Computed values

vdW-DF gives MgGeBi2 (space group I-42d) a volume of the conventional unit cell of 607.6 Å³ and a number of formula units Z of 4.
rev-vdW-DF2 predicts that S2 Sn1 Zn1 (space group R3m) has a volume of the conventional unit cell (hexagonal axes, Z = 3) of 298.5 Å³.
MACE-MPA-0 (machine-learned potential) gives Au1 B1 Si1 (space group P63/mmc) (remark: doubtful: it relaxed to a cell whose proportions differ from the given one's by over 8%) a volume of the conventional unit cell of 83.95 Å³ and a number of atoms in the cell of 6.
DFT-PBEsol predicts that I6 Pb1 Rb2 Sn1 (space group P4/mmm) has a volume of the conventional unit cell of 474.0 Å³ and a number of formula units Z of 1.
r2SCAN+D3(BJ) predicts that Ga2 S1 Te2 (space group C2/m) has a volume of the conventional unit cell (20 atoms) of 603.5 Å³.
HISS predicts that Ba1 Cd4 Ga2 In2 Sr1 (space group Amm2) has a volume of the conventional unit cell of 526.4 Å³, a number of formula units Z of 2 and a volume per atom of 26.32 Å³.
DFT-PBEsol predicts that Be2 Cd3 O6 Zn1 (space group P1) has a volume of the conventional unit cell of 139.2 Å³, a number of atoms in the cell of 12 and a volume per atom of 11.60 Å³.
r2SCAN+rVV10 predicts that Ag2 Bi2 O3 (space group Pm) has a volume of the conventional unit cell of 1234 Å³, a number of atoms in the cell of 70 and a volume per atom of 17.63 Å³.
DFT (r2SCAN) gives Al1 Eu1 Ga1 (space group P63/mmc) a volume of the conventional unit cell (6 atoms) of 145.0 Å³.
SevenNet-0 (machine-learned potential) gives Ag1 La1 O2 (space group P63/mmc) a volume of the conventional unit cell of 158.5 Å³ and a number of formula units Z of 2.
PET-OMat-S (machine-learned potential) gives La2MnCoSi2 (space group P-4m2) a volume of the conventional unit cell of 123.1 Å³ and a number of formula units Z of 1.
DFT-PBE gives Al1 O6 Sr2 Ta1 (space group I4/m) a volume of the conventional unit cell of 242.2 Å³, a number of atoms in the cell of 20 and a volume per atom of 12.11 Å³.
DFT (r2SCAN) gives CaTa2Ru3 (space group P4/mmm) a volume of the conventional unit cell (Z = 1) of 103.0 Å³.
optB88-vdW gives 2H-SiGe a volume of the conventional unit cell of 88.66 Å³ and a number of formula units Z of 2.
r2SCAN+rVV10 gives Be1 Li1 N1 (space group P21/c) a volume of the conventional unit cell of 100.1 Å³ and a number of atoms in the cell of 12.
DFT (LDA) gives YPtAu4 (space group F-43m) a volume of the conventional unit cell (24 atoms) of 434.8 Å³.
r2SCAN+U predicts that Ag2 Cr1 O4 (space group Fd-3m) has a volume of the conventional unit cell (56 atoms) of 726.9 Å³ and a volume per atom of 12.98 Å³.
DFT-PBEsol gives Al1 In1 P2 Sn4 (space group P-6m2) a volume of the conventional unit cell of 186.8 Å³ and a number of atoms in the cell of 8.
r2SCAN+U gives Sr2BiFeO5 (space group Cmc21) a volume of the conventional unit cell (Z = 4) of 564.8 Å³.
DFT-PBEsol gives Ce1 Fe1 Si1 (space group P4/nmm) a volume of the conventional unit cell (Z = 2) of 104.7 Å³.
r2SCAN+U predicts that F4 Li1 Mn1 (space group P21/c) has a volume of the conventional unit cell (12 atoms) of 130.9 Å³ and a volume per atom of 10.91 Å³.
DFT (r2SCAN) gives Nb2 Rh1 Ti3 (space group Cmmm) a volume of the conventional unit cell of 392.2 Å³ and a number of formula units Z of 4.
HSE12s gives Cd1 Co1 Rh1 Sc1 (space group Imm2) (remark: doubtful) a volume of the conventional unit cell of 133.9 Å³, a number of formula units Z of 2 and a volume per atom of 16.73 Å³.
r2SCAN+rVV10 predicts that LaVP2 (space group F-43m) has a volume of the conventional unit cell (64 atoms) of 1271 Å³.